Computed values

- TiTaRe2Mo2 (Imm2): PET-OMAD-S (machine-learned potential) volume of the conventional unit cell 194.7 Å³, number of formula units Z 2
- RbAgSe (P63/mmc): GAM volume of the conventional unit cell 197.1 Å³, number of atoms in the cell 6
- GaS (R3̄m): LDA volume of the conventional unit cell (hexagonal axes) 246.6 Å³, number of formula units Z 6
- SnTe₂ (Fd3̄m): LDA volume of the conventional unit cell 1419 Å³, number of formula units Z 16
- GaAlNP (P3m1): PET-OMat-S (machine-learned potential) volume of the conventional unit cell 63.70 Å³, number of formula units Z 1
- MnB3 (C2/m): r2SCAN volume of the conventional unit cell 118.7 Å³, number of atoms in the cell 16, volume per atom 7.420 Å³
- ZnNiN (P4/mmm): vdW-DF3-opt1 volume of the conventional unit cell (3 atoms) 32.65 Å³
- SbAs (R3m): PBEsol volume of the conventional unit cell (hexagonal axes) 150.1 Å³, number of formula units Z 3, volume per atom 25.01 Å³
- Pt₇InSn₂Bi₂ (I4/mmm): r2SCAN volume of the conventional unit cell (24 atoms) 509.5 Å³, volume per atom 21.23 Å³
- Cu₃Ge (Pm3̄m): PBE volume of the conventional unit cell 51.74 Å³, number of formula units Z 1
- In₄SnBi (Pmmn): r2SCAN volume of the conventional unit cell (12 atoms) 334.6 Å³, volume per atom 27.88 Å³
- BaAg2Zn (R-3m): r2SCAN volume of the conventional unit cell (hexagonal axes) 316.3 Å³, number of atoms in the cell 12, volume per atom 26.36 Å³
- BiSbAsTe₃SI (R3m): rev-vdW-DF2 volume of the conventional unit cell (hexagonal axes, Z = 3) 746.9 Å³
- TiWC (Pmn2₁): PBEsol volume of the conventional unit cell (Z = 2) 73.64 Å³, volume per atom 12.27 Å³
- rock-salt HfN: MS2 volume of the conventional unit cell (Z = 4) 90.89 Å³, volume per atom 11.36 Å³
- C15 LuFe₂ (Fd3̄m): vdW-DF2 volume of the conventional unit cell (24 atoms) 387.6 Å³
- CeB₄ (P4/mbm): optB88-vdW volume of the conventional unit cell 211.2 Å³, number of atoms in the cell 20
- MgZn₂O₃ (P6₃mc): PBE volume of the conventional unit cell (12 atoms) 147.9 Å³, volume per atom 12.32 Å³
- MgZnPoTe (Cc): PBEsol volume of the conventional unit cell (16 atoms) 513.2 Å³, volume per atom 32.08 Å³
- Ru₄IrNi (P3m1): r2SCAN volume of the conventional unit cell 79.28 Å³, number of formula units Z 1
- In₆N₂P₃As (Cm): PBEsol volume of the conventional unit cell 528.3 Å³, number of atoms in the cell 24, volume per atom 22.01 Å³
- Al₄SiC₄ (P6₃cm): r2SCAN volume of the conventional unit cell 603.2 Å³, number of atoms in the cell 54
- FeZn (Pm3̄m): r2SCAN volume of the conventional unit cell 25.52 Å³, number of formula units Z 1
- Sc₂RuZn₃ (R3̄m): r2SCAN volume of the conventional unit cell (hexagonal axes, Z = 3) 290.9 Å³, volume per atom 16.16 Å³
- L12 VRh₃: vdW-DF3-opt2 volume of the conventional unit cell 53.97 Å³, number of formula units Z 1
- C₄N₅Se₃ (P1̄): r2SCAN+D3(BJ) volume of the conventional unit cell 350.0 Å³, number of formula units Z 2
- FeSc₃N (Pm3̄m): r2SCAN volume of the conventional unit cell (Z = 1) 84.30 Å³
- MgSiN₂ (P6̄m2): PBEsol volume of the conventional unit cell (4 atoms) 51.82 Å³, volume per atom 12.96 Å³
- half-Heusler LiCdAs (F-43m): PET-MAD-S 1.6 (machine-learned potential) volume of the conventional unit cell 246.3 Å³, number of formula units Z 4
- Ca3P2As4I4 (P3m1): PET-OMAD-S (machine-learned potential) (remark: doubtful: it relaxed to a cell whose proportions differ from the given one's by over 8%) volume of the conventional unit cell (13 atoms) 392.3 Å³, volume per atom 30.18 Å³
- ordered Mg₀.₅Zn₀.₅O (P3m1): PBEsol volume of the conventional unit cell 189.7 Å³, number of atoms in the cell 16
- La2Pd5Sn (I4mm): r2SCAN volume of the conventional unit cell 337.4 Å³, number of atoms in the cell 16